Within r2SCAN+U shifted to the HSE06 gap, orthorhombic VSn3Sr4O12 (space group Fmmm) is found to have a long-wavelength refractive index of 1.95, an optical permittivity ε_opt of 3.79, a real part of the complex refractive index at 589 nm of 1.99, an Abbe number of 32, a threshold energy for direct absorption of 1 per micrometer of 3.00 eV and a calculated E_onset − Eg of 0.25 eV.

monoclinic MnPdCo4 (space group Cm) was studied in MACE-MPA-0 (machine-learned potential), where its minimum optical phonon frequency ω_min at the Γ point (imaginary modes negative) equals 101.9 cm⁻¹.

Within DFT (r2SCAN), Na2BaHgF8 (space group P2/m) is found to have a hole effective mass at 3 degrees from the crystallographic c direction of 1.1 m_0 and a hole effective mass at 3° from the normal to the bc plane of 19 m_0.

Within DFT (r2SCAN), Ca2SiO4 (space group P21/m) is found to have an effective mass of electrons of 0.58 m_0.

Within DFT (r2SCAN), Sr2AuGe (space group P21/m) is found to have an interband ε2 at 0.5 eV of 11, an interband ε2 at 0.75 eV of 10, an interband ε2 at 1 eV of 15, an interband ε2 at 1.25 eV of 13, an interband ε2 at 1.5 eV of 21 and an interband ε2 at 2 eV of 14.

cubic Ga4Co4Ca3 (space group I-43m) was studied in DFT (r2SCAN), where its optical reflectivity R at 450 nm equals 47 %, its optical reflectivity R at 550 nm equals 48 %, its optical reflectivity R at 633 nm equals 53 % and its optical reflectivity R at 650 nm equals 53 %.

Within DFT (r2SCAN), monoclinic Pd2Ni2Ti2ZrAs4 (space group Pm) is found to have a zirconium 4d density of states at the Fermi energy per eV per zirconium atom of 0.24, a titanium 3d density of states at the Fermi energy per eV per titanium atom of 0.42, a nickel 3d density of states at the Fermi energy per eV per nickel atom of 0.16, a palladium 4d density of states at the Fermi energy per eV per palladium atom of 0.086, an arsenic 4s density of states at the Fermi energy per eV per arsenic atom of 0.004 and an arsenic 4p density of states at the Fermi energy per eV per arsenic atom of 0.068.

Within DFT (r2SCAN), monoclinic RuZr4Sc (space group C2/m) is found to have an optical dielectric constant (real part, 633 nm) of 0.54 and an imaginary part of the dielectric function at 633 nm of 27.

orthorhombic ordered GaP0.4As0.2Sb0.4 (space group Imm2) was studied in MACE-MPA-0 (machine-learned potential) (remark: without LO-TO splitting), where its highest-frequency Γ mode without LO–TO splitting equals 328 cm⁻¹.

orthorhombic In2Se (indium(I) selenide) (space group Cmcm) was studied in hybrid DFT (HSE06), where its minimum optical phonon frequency ω_min at the Γ point (imaginary modes negative) equals 10.50 cm⁻¹.

Within r2SCAN+rVV10, triclinic C14H16CuF6N8O6S2 (space group P-1) is found to have an enthalpy of formation of -0.50 eV per atom.

Within DFT (r2SCAN), rhombohedral SnPd2Ca (space group R-3m) is found to have a minimum optical phonon frequency ω_min at the Γ point (imaginary modes negative) of 74.83 cm⁻¹.

The (110) surface plane of cubic MgDy (space group Pm-3m) (top layer MgDy, then MgDy) was studied in DFT (r2SCAN), where its average surface stress (fxx + fyy)/2 (positive in tension) equals 0.3 N/m.

V_Se in orthorhombic CdYCsSe3 (space group Cmcm) (at (0, 0.38, 0.54), Wyckoff 8f) was studied in r2SCAN+rVV10 with HSE06 band edges (remark: further charges may be stable), where its photoluminescence linewidth at 300 K for recombination of a conduction-band electron with the defect in charge state +1 equals 0.45 eV.

CdCl2 (space group P-3m1) was studied in r2SCAN+D3(BJ), where its ρ_calc equals 4.113 g cm⁻³, its mean nearest-neighbor separation equals 2.642 Å, its unit-cell parameter a equals 3.838 Å and its mean distance between the cadmium site and the 6 closest atoms equals 2.642 Å. When CdCl2 (R-3m) is measured, the density is 4.05 g/cm³ (298 K).

Rh2Se3 (space group Pbcn) was studied in r2SCAN+rVV10, where its incompressibility equals 140 GPa.